DFT results

1. ordered Mg$_{0.75}$Hg$_{0.25}$Te in P-43m, Te vacancy, growth conditions most conducive to defect formation: r2SCAN+rVV10 with HSE06 band edges (remark: further charges may be stable) defect formation enthalpy with the Fermi energy at midgap 2.32 eV
2. YbBiO4 in P2/c: r2SCAN shifted to the HSE06 gap refractive index at 589 nm for light polarized along c 2.70, RI at 589 nm (along b) 2.70, index of refraction for 589 nm light polarized perpendicular to the bc-plane 2.92
3. Cu2Ge2SSe3 in I4/mmm, at 4 GPa: r²SCAN volume 17.6 Å³/atom
4. MgZrSn, (001) film, about 8 Å thick (on the ordered crystal's own axes), with Ge for the outermost Sn: r²SCAN work function Φ 4.04 eV
5. CaY3Ti4O12 in P1: r2SCAN+U and HSE06 highest electromechanical coupling k² in the thickness-shear mode 0.5 %, maximum e$_{31}$,f 0.41 C/m², energy harvesting figure of merit in the optimum orientation 0.74 GPa
6. LaPdGe$_{2}$ in Cmcm: r²SCAN elastic stiffness constant C$_{44}$ 49.5 GPa, elastic stiffness constant C$_{55}$ 36.3 GPa, elastic stiffness constant C$_{66}$ 50.3 GPa
7. La$_{3}$Zn in P4/mmm: r²SCAN spectral width of the hyperbolic regime 0.00 eV, average interband ε₂ between 800 and 2500 nm 42
8. Ca$_{2}$Au$_{3}$Ga in Pmm2: r²SCAN partial DOS of Ca 3d states at E$_{F}$ per eV and Ca atom 0.43, partial DOS of Au 5d states at E$_{F}$ per eV and Au atom 0.071, partial DOS of Ga 4s states at E$_{F}$ per eV and Ga atom 0.063, partial DOS of Ga 4p states at E$_{F}$ per eV and Ga atom 1.00
9. Cs$_{2}$LiAsO$_{4}$ in Cmc2$_{1}$, temp. 300 K: r²SCAN size of cubic forces relative to harmonic forces in per cent for classical thermal motion 19, percentage contribution of four-phonon processes to the scattering of heat-carrying phonons 17, wave-like tunneling share of κ$_{L}$ in percent 20
10. Li$_{2}$AgUCl$_{8}$ in P-1: r2SCAN+U main component V$_{zz}$ of the EFG tensor at Li 0.097 ×10²¹ V/m², EFG asymmetry parameter η at the Li site 0.58, abs(C$_{Q}$) for Li 0.094 MHz, highest NQR transition frequency for Li 0.049 MHz, main component V$_{zz}$ of the EFG tensor at Ag -14.5 ×10²¹ V/m², EFG asymmetry parameter η at the Ag site 0.35
11. Ag2HgGeSe4 in I-42m, (100) surface, 8.8 Å film: r²SCAN theoretical minimum direct energy gap 0.709 eV
12. CrO$_{3}$ in Ama2, P replacing Cr: the study of a defect (r2SCAN+rVV10, against HSE06's band edges) acceptor-related photoluminescence band maximum ħω_max 1.54 eV
13. SrGdCuTe2Se in Cmcm: r2SCAN+rVV10 main component V$_{zz}$ of the EFG tensor at Sr -1.51 ×10²¹ V/m², EFG asymmetry parameter η at the Sr site 0.70, abs(C$_{Q}$) for Sr 11.1 MHz, highest NQR transition frequency for Sr 1.78 MHz, main component V$_{zz}$ of the EFG tensor at Gd -2.60 ×10²¹ V/m², EFG asymmetry parameter η at the Gd site 0.38
14. LaIr$_{2}$B$_{2}$N in I4/mmm: PET-OMAD-S (machine-learned potential) enthalpy of formation -0.88 eV atom⁻¹
15. SrAcAlO$_{4}$ in I4mm: r²SCAN (remark: doubtful) direction-averaged hole mass m$_{h}$ (harmonic mean) 1.933 m₀
16. Zr3S2Te2Se2 in P1, P1 order with 60% unlike pairs: GAM (remark: doubtful: it includes the strain energy of another functional's geometry) relative energy vs. the P1 ordering with 67% heteroatomic pairs 0.609 meV/atom